Simulation summary

At the r2SCAN meta-GGA level, Ca2PdZn2 (C2/c, no. 15) shows a width of hyperbolic range of 0.00 eV and a mean interband ε2 from 800 to 2500 nm of 47.

At the r2SCAN meta-GGA level, Ba3Pt2Ga9 (Immm, no. 71) shows a width of hyperbolic range of 0.00 eV and a mean interband ε2 from 800 to 2500 nm of 32.

According to r2SCAN+rVV10, Sr3Pd2Sb4 (C2/m, no. 12) has a width of hyperbolic range of 0.00 eV and a mean interband ε2 from 800 to 2500 nm of 19.

At the r2SCAN meta-GGA level, Ta2Sn (I4/mmm, no. 139) shows a width of hyperbolic range of 0.00 eV and a mean interband ε2 from 800 to 2500 nm of 29.